DFT results

crystal & space group & theory & result \\
\hline
La2Al2SiGeO10 & C2 & r²SCAN & unit-cell volume 374.9 Å³; number of atoms in the cell 32; volume per atom 11.71 Å³ \\
CdCl2-type NiI2 & R-3m & LDA & unit-cell volume (hexagonal axes, Z = 3) 224.6 Å³; volume per atom 24.95 Å³ \\